First-principles data

BiCa₃N (P6₃/mmc) (T = 600 K) was studied in r2SCAN+rVV10, where its frequency below which phonons contribute 50% of κL equals 80 cm⁻¹ and its frequency below which phonons contribute 90% of κL equals 248 cm⁻¹. Within r2SCAN+rVV10, DySBr (Pmmn) (at 600 K) is found to have a frequency below which phonons contribute 50% of κL of 48 cm⁻¹ and a frequency below which phonons contribute 90% of κL of 219 cm⁻¹. Co5AlO8 (R-3m) (at 300 K) was studied in r2SCAN+U, where its frequency below which phonons contribute 50% of κL equals 100 cm⁻¹ and its frequency below which phonons contribute 90% of κL equals 260 cm⁻¹. Within r2SCAN+U, HfNi₂O₆Sn (R3) (T = 300 K) is found to have a frequency below which phonons contribute 50% of κL of 60 cm⁻¹ and a frequency below which phonons contribute 90% of κL of 118 cm⁻¹.